{"compound": "Sr2Sc2O5", "space_group": "C2/m, #12", "method": "PBEsol", "volume of the unit cell (18 atoms) [Å³]": 260.6, "volume per atom [Å³]": 14.48}
{"compound": "Ba2TiSnO6", "space_group": "Pmm2, #25", "method": "MACE-MPA-0 (machine-learned potential)", "cell volume V (Z = 1) [Å³]": 140.0}
{"compound": "AgHg2InSeS3", "space_group": "Cm, #8", "method": "r²SCAN", "cell volume (Z = 2) [Å³]": 418.6, "volume per atom [Å³]": 26.17}
{"compound": "Ba3Sn2O7", "space_group": "I4/mmm", "method": "r²SCAN", "unit-cell volume [Å³]": 371.0, "number of atoms in the cell": 24}
{"compound": "Pb3CdSSe3", "space_group": "P4mm, #99", "method": "PET-OMat-S (machine-learned potential)", "cell volume V (8 atoms) [Å³]": 223.1}
{"compound": "L12 Mn3Ir", "method": "r²SCAN", "unit cell volume [Å³]": 55.60, "number of atoms in the cell": 4}
{"compound": "Sn4Ge3Pb2Si", "space_group": "R3m", "method": "PBEsol", "volume of the conventional unit cell (hexagonal axes) [Å³]": 921.3, "number of formula units Z": 3}
{"compound": "Mg2ZnSi3N6", "space_group": "Cm", "method": "PET-OMAD-S+D3(BJ) (machine-learned potential)", "unit cell volume (Z = 2) [Å³]": 251.8}
{"compound": "Ag3Sn5P6", "space_group": "I-43m, #217", "method": "r²SCAN", "cell volume (Z = 4) [Å³]": 1304}
{"compound": "Li2MgGeO4", "space_group": "Pc, #7", "method": "r²SCAN", "volume of the unit cell [Å³]": 173.9, "number of atoms in the cell": 16}
{"compound": "TlTe", "space_group": "R3m, #160", "method": "r2SCAN+rVV10", "volume of the conventional unit cell (hexagonal axes, Z = 6) [Å³]": 445.7}
{"compound": "Ga3AlAs3Sb", "space_group": "Pmm2, #25", "method": "PW91", "unit cell volume [Å³]": 201.0, "number of formula units Z": 1, "volume per atom [Å³]": 25.13}